First-principles data

compound	space group	theory	result
CaSnF<sub>6</sub>	Fm-3m, No. 225	MS1	conventional cell volume 612.7 Å³; number of atoms in the cell 32
BiScCr<sub>2</sub>O<sub>6</sub>	R3, No. 146	r2SCAN+U	unit-cell volume (hexagonal axes, 30 atoms) 338.1 Å³
Fr8HfZrTe8	Amm2	PET-MAD-S 1.6 (machine-learned potential)	conventional cell volume 1912 Å³; number of atoms in the cell 36
ZrPt3	P63/mmc	PW91	unit cell volume (8 atoms) 133.5 Å³
Sn<sub>2</sub>Mg<sub>3</sub>As<sub>2</sub>O<sub>2</sub>	I4/mmm, No. 139	WC	volume of the unit cell 324.3 Å³; number of formula units Z 2; volume per atom 18.02 Å³
Ba<sub>2</sub>TaOsO<sub>6</sub>	P4/mmm, No. 123	r²SCAN	unit cell volume (10 atoms) 134.9 Å³
Sc2Zr7N10	P63/mmc	r²SCAN	conventional cell volume (Z = 2) 459.8 Å³
PbSnS<sub>2</sub>	Pmc2<sub>1</sub>, No. 26	HSEsol	unit-cell volume 196.1 Å³; number of formula units Z 2
ThPo	Pm-3m, No. 221	r²SCAN	volume of the unit cell (2 atoms) 61.70 Å³
Ga<sub>4</sub>P<sub>2</sub>AsSb	P-42m, No. 111	GFN1-xTB (tight binding)	unit cell volume 194.8 Å³; number of formula units Z 1
In<sub>3</sub>Al<sub>2</sub>BSb<sub>6</sub>	P3m1, No. 156	MACE-MPA-0 (machine-learned potential)	unit cell volume (12 atoms) 372.5 Å³
BaSrCa2I8	Immm	PBEsol+D3(BJ)	unit cell volume 1055 Å³; number of formula units Z 2
Pb<sub>5</sub>Si<sub>2</sub>C	Cmm2, No. 35	optB88-vdW	unit cell volume 474.0 Å³; number of atoms in the cell 16
InGaAlAs3	P3m1	SevenNet-l3i5 (machine-learned potential)	volume of the conventional unit cell 154.1 Å³; number of formula units Z 1
LaPtPdAl<sub>2</sub>	P4/nmm, No. 129	PET-MAD-S 1.6 (machine-learned potential)	unit cell volume 196.4 Å³; number of atoms in the cell 10
Y<sub>2</sub>CuGe<sub>4</sub>O<sub>12</sub>	P-1, No. 2	r2SCAN+U	volume of the conventional unit cell (19 atoms) 251.2 Å³